{"formula": "CaSnVF6", "sg": "P-31c", "xc": "r2SCAN+U", "shear elastic modulus [GPa]": 18.7, "tensile modulus [GPa]": 50.9, "Poisson ratio": 0.36, "volumetric mass density [g/cm3]": 3.85, "bulk modulus [GPa]": 53.0, "universal anisotropy index A^U": 2.1}
{"formula": "barium palladium antimonide BaPdSb₂", "sg": "Cmcm, No. 63", "xc": "PBEsol + spin-orbit coupling", "phonon energy at 50% accumulation of the 77 K electrical resistivity [meV]": 7.7}
{"formula": "1T-platinum ditelluride", "case": "temperature: 600 K", "xc": "r2SCAN+rVV10", "remark": "metallic, and in good metals electrons carry most of the heat; by r2SCAN, their part is 22 W/(m K) at 300 K; the lattice part leaves out scattering by electrons, so may be too high", "lattice contribution to the thermal conductivity [W m⁻¹ K⁻¹]": 6.2, "isotope-pure lattice thermal conductivity (LTC) [W m⁻¹ K⁻¹]": 6.3, "κ_ph with boundary scattering for 100 nm grains [W m⁻¹ K⁻¹]": 4.7, "phonon thermal diffusivity [mm²/s]": 3.8, "C_V per unit volume [MJ/(m³ K)]": 1.64, "anharmonic linewidth/frequency (heat-capacity-weighted, %)": 1.2}
{"formula": "TlAs₂O₆", "sg": "P-31m, No. 162", "xc": "DFT (r2SCAN)", "elastic stiffness C11 [GPa]": 265, "elastic stiffness C12 [GPa]": 112, "elastic stiffness C13 [GPa]": 40.0, "elastic stiffness C33 [GPa]": 106, "elastic stiffness C44 [GPa]": 20.4, "elastic stiffness C15 [GPa]": 5.9}
{"formula": "Ca₃Ni₇SiGe", "sg": "R-3m, No. 166", "case": "R-3m ordering, 0% unlike pairs", "xc": "DFT (r2SCAN)", "E_form [eV atom⁻¹]": -0.34}
{"formula": "sodium erbium hafnium sulfide Na₂Er₂HfS₆", "sg": "C2/m, No. 12", "xc": "DFT (r2SCAN)", "remark": "4f levels left out", "hull distance [meV/atom]": 7, "volumetric mass density [g/cm3]": 4.87, "DFT+SOC formation energy [eV atom⁻¹]": -2.044}
{"formula": "Ti2RuPt", "sg": "P4/mmm", "xc": "DFT (r2SCAN)", "ε_2 at 0.5 eV excluding the intraband (Drude) term": 54, "ε_2 at 0.75 eV excluding the intraband (Drude) term": 34, "ε_2 at 1 eV excluding the intraband (Drude) term": 27, "ε_2 at 1.25 eV excluding the intraband (Drude) term": 21, "ε_2 at 1.5 eV excluding the intraband (Drude) term": 20, "ε_2 at 2 eV excluding the intraband (Drude) term": 21}
{"formula": "monoclinic ZrO2", "sg": "P21/c", "case": "Ga on Zr's site next to Si on Zr's site", "xc": "hybrid DFT (HSE06)", "remark": "a level of Ga_Zr–Si_Zr may be missing", "pairing energy for Ga(Zr)⁰ + Si(Zr)⁰ ⇌ (Ga(Zr)–Si(Zr))⁰ (positive if bound) [eV]": 0.96, "pairing energy for Ga(Zr)¹⁻ + Si(Zr)⁰ ⇌ (Ga(Zr)–Si(Zr))¹⁻ (positive if bound) [eV]": 0.71}
{"formula": "AuSbOS", "sg": "P2₁, No. 4", "xc": "DFT (r2SCAN)", "average Bader charge of Au [e]": 0.14, "average Bader charge of Sb [e]": 1.71, "average Bader charge of O [e]": -1.28, "average Bader charge of S [e]": -0.56}
{"formula": "Y-La compound YLa", "sg": "P-3m1, No. 164", "xc": "PET-OMAD-S (machine-learned potential)", "volume [Å³/atom]": 32.7}
{"formula": "(NH4)2Cu(PO3F)2·2H2O", "sg": "C2/m", "xc": "hybrid DFT (HSE06)", "calculated energy gap [eV]": 4.31}
{"formula": "Zn₄O₃S", "sg": "I-42m, No. 121", "xc": "CAM-B3LYP", "calculated minimum direct band gap [eV]": 5.269}
{"formula": "Cd4TeSe2S", "sg": "I-42m", "case": "F on Te's site", "xc": "hybrid DFT (HSE06)", "(1+/0) CTL above the VBM [eV]": 1.54, "(1+/0) CTL below the CBM [eV]": 0.02}
{"formula": "Mn-Os compound MnOs", "sg": "Pm-3m, No. 221", "case": "double counting: fixed, bands: r2scan, kelvin: 600", "xc": "r2SCAN+DMFT at 600 K with a fixed double counting", "share of the density of states projected onto magnetic ions at the poorer gap edge in dynamical mean-field theory (0 if there is no gap or a wide band sets it) [%]": 0.00, "mean persistent Mn moment (DMFT) [Bohr magnetons]": 2.51}
{"formula": "Ni3Au", "sg": "P63/mmc", "xc": "MACE-MPA-0 (machine-learned potential)", "volume [Å³/atom]": 12.7}
{"formula": "orthorhombic caesium lead bromide", "xc": "optB86b-vdW", "remark": "it relaxed far from the starting structure", "isotropic modulus of rigidity [GPa]": 6.67, "orientation-averaged Young's modulus [GPa]": 17.8, "orientation-averaged Poisson's ratio": 0.333, "elastic stiffness c11 [GPa]": 31.1, "elastic stiffness c12 [GPa]": 13.3, "elastic stiffness c13 [GPa]": 17.6, "observed": "Young's modulus 15.8 GPa"}
{"formula": "Ti2NbNi2", "sg": "P4/mbm", "xc": "DFT (r2SCAN)", "real relative permittivity (n² − k²) at 633 nm": 0.60, "dielectric loss factor ε″ at 633 nm wavelength": 24}
{"formula": "YZnPO", "sg": "R-3m, No. 166", "xc": "DFT (r2SCAN)", "electronic contribution to the dielectric constant": 7.65, "ε_0 − ε_∞": 10.1, "refractive index": 2.77, "birefringence": 0.161, "reflectance in the transparent region below the gap": 0.220, "electronic part of the polarisability (α_el) [Å³ per formula unit]": 10.8}
{"formula": "CaTa₂O(P₄O₁₃)(P₂O₇)", "sg": "C2/m, No. 12", "xc": "hybrid DFT (HSE06)", "calculated direct band gap [eV]": 4.85, "bandgap calculated with spin–orbit coupling (SOC) [eV]": 4.81, "calculated lowest direct bandgap including spin-orbit interaction [eV]": 4.81}
{"formula": "Ni14RuCu", "sg": "Amm2", "xc": "r2SCAN + spin-orbit coupling", "Cu orbital moment for magnetization along the b axis [Bohr magnetons]": 0.005, "copper orbital moment m_orb for S ∥ a [Bohr magnetons]": 0.002}
{"formula": "LaPt3Ga4", "sg": "P4/mmm", "xc": "DFT (r2SCAN)", "unscreened Drude ħω_p [eV]": 5.75, "smallest principal Drude plasma energy ħω_p [eV]": 4.27, "lowest-energy plasmon [eV]": 14.10, "plasmonic quality factor −ε_1/ε_2 at 633 nm": 1.2, "opaque-surface solar absorptance α_sol [%]": 32, "visible transmittance T_vis at a film thickness of 10 nm [%]": 45}
{"formula": "NaTl2Sc3F12", "sg": "R-3m", "xc": "DFT (r2SCAN)", "shortest Sc–F bond length [angstrom]": 1.98, "shortest Na–F bond length [angstrom]": 2.48, "shortest Tl–F bond length [angstrom]": 2.66}
{"formula": "Ru-Sn compound RuSn₄", "sg": "P3₁21, No. 152", "xc": "DFT (r2SCAN)", "volume [Å³/atom]": 23.1}
{"formula": "Ba-Ir-Pd-In compound Ba₂IrPdIn₄", "sg": "Amm2, No. 38", "xc": "DFT (r2SCAN)", "plasma frequency ω_p [eV]": 3.47, "√⟨v_F²⟩ [×10⁵ m/s]": 5.18, "resistivity–mean free path product (ρλ) [×10⁻¹⁶ Ω m²]": 22.2, "lowest Drude plasma frequency [eV]": 3.24, "maximum plasma frequency [eV]": 3.76, "product of bulk resistivity and mean free path (ρ_0λ) along the optimal axis [×10⁻¹⁶ Ω m²]": 19.5}